Calculations on Ga3Al3N4As2 (P3m1) with PBEsol yield a lowest optical phonon at the zone centre (negative if imaginary) of 41.62 cm⁻¹.

With r2SCAN+rVV10, we obtain for Ba2CdZnSb2F2 (P-4m2) an energy above hull of 15 meV/atom, a cohesive energy of 3.88 eV/atom, a density of 6.18 g/cm³ and a formation energy with spin-orbit coupling of -2.023 eV/atom.

With r2SCAN+D3(BJ)-ATM+SOC, we obtain for Al2W5 (R-3m) a density of states within about 0.2 eV of the Fermi level of 0.690 states/eV per atom.

Calculations on PdTeSe (Pmn2$_1$) with r2SCAN yield a states at the Fermi level per eV per atom of its element (Pd 4d) of 0.43, a states at the Fermi level per eV per atom of its element (Te 5s) of 0.024, a states at the Fermi level per eV per atom of its element (Te 5p) of 0.49 and a states at the Fermi level per eV per atom of its element (Se 4p) of 0.31.

With r2SCAN0, we obtain for AlSbSiS (P3m1) a computed band gap of 2.15 eV.

Calculations on ReAlSn (I4mm) with PBEsol (remark: doubtful: the gap is so narrow that the bands may be inverted) yield an electron effective mass of 0.39 electron masses.

Calculations on HoAgSn (P6$_3$mc) with r2SCAN yield a nearest neighbours (Ag–Sn) of 2.80 Å and a nearest neighbours (Ho–Ag) of 3.02 Å.

Calculations on La$_2$Pd$_3$CuAs$_4$ (P$\bar{4}$m2) with r2SCAN yield a states at the Fermi level of 0.31 per eV per atom.

With r2SCAN+rVV10, we obtain for CdBiSb (P1) a nearest neighbours (Cd–Sb) of 2.93 Å, a nearest neighbours (Cd–Bi) of 3.04 Å and a nearest neighbours (Bi–Sb) of 3.12 Å.

With r2SCAN, we obtain for BaCaCuO$_3$ (C2/m) a rms displacement along one axis at 298 K (Ba) of 0.078 Å, a rms displacement along one axis at 298 K (Ca) of 0.082 Å, a rms displacement along one axis at 298 K (Cu) of 0.072 Å and a rms displacement along one axis at 298 K (O) of 0.089 Å.

Calculations on P4/mmm TiAl (101) on a P2$_1$/c La$_2$Si$_2$O$_7$ (100) substrate with r2SCAN+rVV10 yield a shortest distance across of 1.94 Å and an interface dipole of 2.60 eV.

With r2SCAN, we obtain for Sc$_3$MgZn$_8$ (R3m) an elastic constant (C11) of 160 GPa, an elastic constant (C12) of 54.2 GPa, an elastic constant (C13) of 47.8 GPa, an elastic constant (C33) of 167 GPa, an elastic constant (C44) of 49.4 GPa and an elastic constant (C14) of -9.9 GPa.

With r2SCAN, we obtain for WMn$_3$C (Pm$\bar{3}$m) a formation energy of 0.18 eV per atom.

Calculations on Rb$_2$AmTe$_3$O$_{12}$ (R$\bar{3}$m) with r2SCAN yield a sizes of spin moments (with spin-orbit coupling, Am) of 4.38 μB.

Calculations on the a-Ba$_{0.7}$Zr$_{0.3}$O$_{1.3}$/Si heterojunction with r2SCAN with hybrid band edges (remark: a learned potential made the glass; this method failed its lab check) yield an electron barrier of 1.215 eV and a hole barrier of 2.553 eV.

Calculations on V$_2$Te$_2$O$_9$ (Fdd2) with r2SCAN yield an electron density of states mass of 9.9 m_e, an effective density of conduction states at 300 K of 7.8e+20 per cm³, a distance to the next conduction band of 0.02 eV, a hole mass of 3.5 m_e, a hole density of states mass of 6.0 m_e and an effective density of valence states at 300 K of 3.7e+20 per cm³.